First-principles data

Crystal	Space group	Method	Result
CaOF	#12	SevenNet-0 (machine-learned potential)	conventional cell volume (Z = 4) 161.3 Å³
NaLi(BF4)2	F-43m	PBE	conventional cell volume 574.1 Å³; number of formula units Z 4; volume per atom 11.96 Å³
Mg₂SnO₄	#36	r2SCAN	unit cell volume (28 atoms) 297.9 Å³
Mo3TaCo12	R-3m	LDA	volume of the conventional unit cell (hexagonal axes) 525.4 Å³; number of formula units Z 3; volume per atom 10.95 Å³
SrCoO₆Cl	#149	HSE06	cell volume (9 atoms) 103.3 Å³
thortveitite (Sc₂Si₂O₇)	#12	r2SCAN	unit cell volume 253.0 Å³; number of formula units Z 2
Hf2Zr4In3N3	C2/c	r2SCAN	unit-cell volume 827.0 Å³; number of atoms in the cell 48; volume per atom 17.23 Å³
Au₈Zn₂Al	#12	PBEsol	conventional cell volume (22 atoms) 357.2 Å³; volume per atom 16.24 Å³